Simulation summary

CuGa5Te8 [C2] was studied in optB88-vdW, where its calculated energy separation between the highest filled and lowest empty states equals 0.128 eV.
ordered Cd0.25Hg0.75Te [Pmn2_1] was studied in vdW-DF3-opt1, where its calculated energy separation between the highest filled and lowest empty states equals 0.000 eV.
stannite-type Cu2CdGeTe4 was studied in N12-SX, where its calculated energy separation between the highest filled and lowest empty states equals 0.635 eV.
Within DSH, an iron atom occupying a silicon lattice site in low cristobalite (silica) (Fe doping level: 25%) is found to have a calculated energy separation between the highest filled and lowest empty states of 2.814 eV, a net spin magnetic moment per cell of 4 μ_B and a maximum site-projected spin moment of 4.174 μ_B.
Within GW (G0W0@r2SCAN), a bismuth atom occupying a germanium lattice site in Ga2Ge2O7 [P2_1/c] (1/8 substitution) is found to have a calculated energy separation between the highest filled and lowest empty states of 2.036 eV.
A gallium atom occupying a tin lattice site in Cu2CdSnS2Se2 [Fmm2] (1/4 substitution) was studied in HSE06, where its calculated energy separation between the highest filled and lowest empty states equals 0.000 eV.
A neutral strontium antisite on the barium site in BaSrSi [Pnma] (periodic cell with 24 atoms) was studied in LDA, where its calculated energy separation between the highest filled and lowest empty states equals 0.095 eV.
Within HSE06+SOC, a copper atom occupying a calcium lattice site (site 2 of 2) in two-layer pseudowollastonite (calcium metasilicate) (1/6 substitution) is found to have a calculated energy separation between the highest filled and lowest empty states of 3.836 eV, a net spin magnetic moment per cell of 0.995 μ_B, a maximum site-projected spin moment of 0.772 μ_B and a maximum absolute local orbital moment of 0.101 μ_B.